First-principles data

formula  symmetry  case  method  max. power factor/τ (T = 300 K) [×10¹⁰ W/(m K² s)]  max. power factor/τ (T = 600 K) [×10¹⁰ W/(m K² s)]  max. power factor/τ (T = 900 K) [×10¹⁰ W/(m K² s)]
cubic Ba2OsH6  Fm-3m, #225  electrons as charge carriers  HSE06 + spin-orbit coupling  36  60  79